Crystal & Space group & Theory & Result \\
\hline
TlAgCs2Cl2F4 & I4/mmm & r2SCANh & volume of the unit cell 468.6 Å³; number of formula units Z 2; volume per atom 23.43 Å³ \\
LiNbRhGa & F-43m & PET-OMat-S (machine-learned potential) & unit-cell volume (16 atoms) 231.8 Å³ \\
intermetallic Ag3Al5 & Amm2 & AM05 & cell volume V 259.2 Å³; number of formula units Z 2; volume per atom 16.20 Å³ \\
W3MoS8 (tungsten molybdenum sulfide) & P-6m2 & rVV10 & conventional cell volume 223.0 Å³; number of formula units Z 1; volume per atom 18.59 Å³ \\
CdZn4Te5 (cadmium zinc telluride) & I-4m2 & PBE & unit-cell volume 616.1 Å³; number of formula units Z 2 \\
CsRh2As2 & I4/mmm & rev-vdW-DF2 & unit cell volume 236.2 Å³; number of formula units Z 2 \\
MgZnO2 & P-4m2 & optB88-vdW & unit-cell volume 49.00 Å³; number of formula units Z 1; volume per atom 12.25 Å³ \\
NaSc3Ti5V6N15 & C2 & r2SCAN & cell volume (60 atoms) 583.2 Å³; volume per atom 9.720 Å³ \\